{"formula": "Mn2CrVSe6", "sg": "R3, rhombohedral", "case": "at 300 kelvin", "xc": "r2SCAN", "cubic-to-harmonic force ratio in percent at classical thermal displacements": 20, "percentage contribution of four-phonon processes to the scattering of heat-carrying phonons": 5, "Wigner coherence term as a percentage of total κL": 3}
{"formula": "SrCaMgSbAs", "sg": "Cmc2_1, orthorhombic", "case": "at 600 kelvin", "xc": "r2SCAN+rVV10", "cubic-to-harmonic force ratio in percent at classical thermal displacements": 26, "percentage contribution of four-phonon processes to the scattering of heat-carrying phonons": 9, "Wigner coherence term as a percentage of total κL": 10}
{"formula": "CuRuTeO6", "sg": "C2/c, monoclinic", "case": "at 300 kelvin", "xc": "r2SCAN", "cubic-to-harmonic force ratio in percent at classical thermal displacements": 15, "percentage contribution of four-phonon processes to the scattering of heat-carrying phonons": 11, "Wigner coherence term as a percentage of total κL": 6}
{"formula": "BaLaZrN3", "sg": "P2_1/m, monoclinic", "case": "at 600 kelvin", "xc": "r2SCAN", "cubic-to-harmonic force ratio in percent at classical thermal displacements": 20, "percentage contribution of four-phonon processes to the scattering of heat-carrying phonons": 13, "Wigner coherence term as a percentage of total κL": 25}